Computed values

formula & space group & theory & result \\
\hline
Co₅Ni intermetallic & C2/m, monoclinic & DFT-r2SCAN & average partial charge on cobalt by Bader partitioning 0.04 e; average partial charge on nickel by Bader partitioning -0.20 e \\
CaAu₄Cd₂ intermetallic & I4/mmm, tetragonal & DFT-r2SCAN & average partial charge on calcium by Bader partitioning 1.49 e; average partial charge on gold by Bader partitioning -0.62 e; average partial charge on cadmium by Bader partitioning 0.50 e \\
C12H7Cl4NO2S & P-1 & r2SCAN+rVV10 & average partial charge on carbon by Bader partitioning 0.06 e; average partial charge on hydrogen by Bader partitioning 0.17 e; average partial charge on oxygen by Bader partitioning -1.39 e; average partial charge on nitrogen by Bader partitioning -1.46 e; average partial charge on sulfur by Bader partitioning 3.20 e; average partial charge on chlorine by Bader partitioning -0.22 e \\
CaCu2F11 & I4/mcm & DFT-r2SCAN & average partial charge on calcium by Bader partitioning 1.75 e; average partial charge on copper by Bader partitioning 1.79 e; average partial charge on fluorine by Bader partitioning -0.48 e \\